Calculated properties

Crystal; Symmetry; Functional; Valence band edge splitting ΔEv between spin channels [eV]; Conduction band edge splitting ΔEc between spin channels [eV]
K₂USi₆O₁₅; C2/c, #15; r2SCAN+U; 2.95; 0.69